Calculated properties

RbAlTe₂O₈ in C2/m was studied in r²SCAN, where its r2SCAN electronic dielectric constant equals 2.77. PbSb₂Te₄ in R3̄m was studied in r²SCAN, where its r2SCAN electronic dielectric constant equals 26.64.